Calculated properties

Crystal & Space group & Theory & ΔH$_{f}$ [eV/atom] \\
\hline
cesium tin antimonide CsSnSb & P6$_{3}$mc, No. 186 & vdW-DF-C09 & -0.49 \\
NaAgTl$_{2}$S$_{2}$Se$_{2}$ & C2, No. 5 & DFT (PBEsol) & -0.34 \\
Mg5(HAsO4)2(AsO4)2·10H2O & P-1 & HSE06 hybrid DFT & -1.48 \\
Ba$_{2}$Ge$_{3}$O$_{8}$ & P$\bar{3}$, No. 147 & r2SCAN meta-GGA & -2.25 \\
manganese indium titanium oxide MnIn$_{2}$TiO$_{6}$ & R3, No. 146 & r2SCAN+U & -2.33 \\
scandium nickel germanide Sc$_{12}$Ni$_{6}$Ge & Im$\bar{3}$, No. 204 & r2SCAN meta-GGA & -0.41 \\
Sr-In compound SrIn$_{7}$ & Fm$\bar{3}$m, No. 225 & r2SCAN meta-GGA & -0.17 \\
Sr2Y2Ge2O & I4/mmm & r2SCAN meta-GGA & -1.57 \\
zirconium selenide Zr$_{3}$Se$_{5}$ & P$\bar{1}$, No. 2 & r2SCAN+rVV10 & -1.59 \\
sodium silver neptunium chloride NaAgNpCl$_{6}$ & P$\bar{3}$1c, No. 163 & r2SCAN+U & -1.77 \\
Sr$_{4}$BiAsO & I4mm, No. 107 & r2SCAN+rVV10 & -1.81 \\
Ta-Mo compound Ta$_{7}$Mo & C2/m, No. 12 & r2SCAN meta-GGA & -0.05 \\
La-Co-Ga compound LaCoGa$_{6}$ & P4/mmm, No. 123 & DFT (PBEsol) & -0.46 \\
Y-Pd-Cd-Al compound Y$_{2}$PdCdAl$_{4}$ & Amm2, No. 38 & PET-OMat-S (machine-learned potential) & -0.55 \\
Rb$_{2}$LiPSe$_{4}$ & Fddd, No. 70 & r2SCAN+rVV10 & -0.98 \\
VNi12Zn3 & P4/mmm & r2SCAN meta-GGA & -0.15 \\
cesium beryllium arsenide CsBeAs & C2/m, No. 12 & r2SCAN+rVV10 & -0.59 \\
hafnium vanadium oxide HfVO$_{4}$ & I$\bar{4}$m2, No. 119 & RPA@r2SCAN & -2.99 \\
La-Ir-Al compound LaIrAl$_{3}$ & I4mm, No. 107 & r2SCAN meta-GGA & -0.75 \\
Mg-Zn-Zr-Bi compound MgZnZr$_{2}$Bi$_{2}$ & Imma, No. 74 & PET-OMAD-S (machine-learned potential) & -0.32 \\
cubic perovskite PbHfO$_{3}$ & - & r2SCAN meta-GGA & -2.72 \\
Zn$_{5}$S$_{3}$SeTe & R3m, No. 160 & PET-OMat-S (machine-learned potential) & -0.68 \\
rubidium platinum hydride Rb$_{3}$PtH$_{5}$ & P4/mbm, No. 127 & r2SCAN meta-GGA & -0.43 \\
Ge$_{4}$Si & I4/mmm, No. 139 & r2SCAN meta-GGA & 0.51 \\